## monoclinic Cu2 In2 Mg1 S5 (Cm), at 300 K
r²SCAN results
κL along a in a single 100 nm grain: 2.1 W/m-K
grain-interior phonon thermal conductivity parallel to b at 100 nm grain size: 3.4 W/m-K
lattice thermal conductivity along the c axis within a single 100 nm grain: 2.1 W/m-K

## monoclinic Cu2 Hg1 Se3 Sn1 Te1 (Cm), at 300 K
r2SCAN+rVV10 results
κL along a in a single 100 nm grain: 1.2 W/m-K
grain-interior phonon thermal conductivity parallel to b at 100 nm grain size: 1.1 W/m-K
lattice thermal conductivity along the c axis within a single 100 nm grain: 0.91 W/m-K

## tetragonal As4 Cd2 Si1 Sn1 (I-42m), at 600 K
r2SCAN+rVV10 results
κL along a in a single 100 nm grain: 1.9 W/m-K
grain-interior phonon thermal conductivity parallel to b at 100 nm grain size: 1.9 W/m-K
lattice thermal conductivity along the c axis within a single 100 nm grain: 1.1 W/m-K

## monoclinic O10 Sc2 Se2 Te1 (P21/c), at 300 K
r²SCAN results
κL along a in a single 100 nm grain: 1.2 W/m-K
grain-interior phonon thermal conductivity parallel to b at 100 nm grain size: 1.1 W/m-K
lattice thermal conductivity along the c axis within a single 100 nm grain: 0.81 W/m-K

## orthorhombic Mg1 Sb2 Sr2 (Cmc21), at 600 K
r2SCAN+rVV10 results
κL along a in a single 100 nm grain: 1.1 W/m-K
grain-interior phonon thermal conductivity parallel to b at 100 nm grain size: 0.66 W/m-K
lattice thermal conductivity along the c axis within a single 100 nm grain: 0.86 W/m-K

## tetragonal Cd4 S1 Se2 Te1 (I-42m), at 300 K
r2SCAN+rVV10 results
κL along a in a single 100 nm grain: 1.9 W/m-K
grain-interior phonon thermal conductivity parallel to b at 100 nm grain size: 1.9 W/m-K
lattice thermal conductivity along the c axis within a single 100 nm grain: 1.8 W/m-K

## BaNiP2O7 (P-1), at 300 K
r2SCAN+U results
κL along a in a single 100 nm grain: 2.7 W/m-K
grain-interior phonon thermal conductivity parallel to b at 100 nm grain size: 1.1 W/m-K
lattice thermal conductivity along the c axis within a single 100 nm grain: 1.6 W/m-K

## rhombohedral Ca1 O4 U1 (R-3m), at 600 K
r²SCAN results
κL along a in a single 100 nm grain: 4.7 W/m-K
grain-interior phonon thermal conductivity parallel to b at 100 nm grain size: 4.7 W/m-K
lattice thermal conductivity along the c axis within a single 100 nm grain: 3.6 W/m-K